Calculations on YSF (space group P6₃mc, hexagonal) with r2SCAN+D4 yield a volume of the conventional unit cell of 232.4 Å³ and a number of formula units Z of 4. Calculations on AlGaSe₃ (space group Cc, monoclinic) with r²SCAN yield a volume of the conventional unit cell (20 atoms) of 558.9 Å³. Calculations on NiAs-type ScTe (space group P6₃/mmc, hexagonal) with HISS yield a volume of the conventional unit cell (4 atoms) of 101.6 Å³ and a volume per atom of 25.39 Å³. With GGA-PBEsol, we obtain for MgAs2O6 (space group P-31m) a volume of the conventional unit cell (Z = 1) of 90.85 Å³. Calculations on MnNiPI (space group P3m1, trigonal) with PET-OMat-S (machine-learned potential) yield a volume of the conventional unit cell of 74.49 Å³ and a number of formula units Z of 1. Calculations on Cu₃Si (space group P4/mmm, tetragonal) with GGA-PBEsol yield a volume of the conventional unit cell of 46.14 Å³ and a number of formula units Z of 1. Calculations on Lu9Al3O2 (space group P-3m1) with GGA-PBEsol yield a volume of the conventional unit cell of 287.6 Å³, a number of atoms in the cell of 14 and a volume per atom of 20.54 Å³. With CHGNet 0.3.0 (machine-learned potential), we obtain for NaLaZn2Cd2P4 (space group Pm) a volume of the conventional unit cell (Z = 1) of 218.5 Å³. With r²SCAN, we obtain for Ag5Au6Ga (space group Immm) a volume of the conventional unit cell of 414.2 Å³ and a number of formula units Z of 2. With r²SCAN, we obtain for NbZr2TiN4 (space group Pmm2) a volume of the conventional unit cell (Z = 1) of 88.38 Å³. Calculations on ZnSc2Se4 (space group Fd-3m) with r2SCAN+rVV10 yield a volume of the conventional unit cell (56 atoms) of 1317 Å³. With GGA-PBE, we obtain for TiWAl₄ (space group F222, orthorhombic) a volume of the conventional unit cell (24 atoms) of 384.2 Å³. Calculations on SrCa3Mg8 (space group P3m1) with PET-MAD-S 1.6 (machine-learned potential) yield a volume of the conventional unit cell of 354.2 Å³, a number of atoms in the cell of 12 and a volume per atom of 29.51 Å³. Calculations on LaNi₂Ga₃ (space group P6/mmm, hexagonal) with r²SCAN yield a volume of the conventional unit cell (6 atoms) of 98.76 Å³. With BEEF-vdW, we obtain for ZrMnRhGe (space group F4̄3m, cubic) a volume of the conventional unit cell (Z = 4) of 240.2 Å³. With r²SCAN, we obtain for CuNb2BSe2 (space group P3m1) a volume of the conventional unit cell (6 atoms) of 98.70 Å³.